ScAuCuGa (space group F-43m), (110) surface, 4.5 Å film
functional: EV93
density of states within about 0.2 eV of the Fermi level: 0.513 states/eV per atom

rhombohedral C₂MgO₆V (space group R3̄)
functional: r2SCAN+U shifted to the HSE06 gap
refractive index at long wavelengths: 1.73
electronic permittivity: 3.00
refractive index at 589 nm: 1.76
birefringence at long wavelengths: 0.205
birefringence at 589 nm: 0.219
Abbe number: 44

orthorhombic Pr₂S₅U (space group Pnma)
functional: r²SCAN
remark: 4f levels left out
energy above hull: 0.0 meV/atom
density: 6.07 g/cm³
net moment without 4f moments: 2 μB per formula unit

rhombohedral CdTe₂Zn (space group R3m), Al_Zn, in the growth limit that most favours this defect
functional: r2SCAN+rVV10 with HSE06 band edges
formation energy with Fermi level at valence band top (charge +1): -0.75 eV
formation energy with Fermi level at valence band top (charge 0): 0.92 eV
formation energy with Fermi level at valence band top (charge -1): 3.15 eV